| compound | space group | functional | result |
|---|---|---|---|
| La5 S6 | C2/m, no. 12 | r²SCAN+rVV10 | plasma frequency ω_p 3.55 eV; Fermi velocity v_F (rms) 5.38 ×10⁵ m/s; product of electrical resistivity ρ and carrier mean free path λ 21.6 ×10⁻¹⁶ Ω m²; lowest Drude plasma frequency 3.19 eV; largest principal plasma frequency 3.91 eV; resistivity–mean free path product along the best axis 17.8 ×10⁻¹⁶ Ω m² |
| Hf1 Ir1 Ni4 | F-43m, no. 216 | r²SCAN | plasma frequency ω_p 2.97 eV; Fermi velocity v_F (rms) 2.57 ×10⁵ m/s; product of electrical resistivity ρ and carrier mean free path λ 15.6 ×10⁻¹⁶ Ω m²; degree of spin polarization of the current 11 % |
| Ag6 Al2 Mg1 | P4_2/mnm, no. 136 | r²SCAN | plasma frequency ω_p 6.77 eV; Fermi velocity v_F (rms) 10.6 ×10⁵ m/s; product of electrical resistivity ρ and carrier mean free path λ 12.0 ×10⁻¹⁶ Ω m²; lowest Drude plasma frequency 6.62 eV; largest principal plasma frequency 7.06 eV; resistivity–mean free path product along the best axis 11.1 ×10⁻¹⁶ Ω m² |
| Al5 Mn1 Ni2 Ti2 | P4/mbm, no. 127 | r²SCAN | plasma frequency ω_p 2.03 eV; Fermi velocity v_F (rms) 2.20 ×10⁵ m/s; product of electrical resistivity ρ and carrier mean free path λ 28.8 ×10⁻¹⁶ Ω m²; lowest Drude plasma frequency 1.96 eV; largest principal plasma frequency 2.16 eV; resistivity–mean free path product along the best axis 23.1 ×10⁻¹⁶ Ω m² |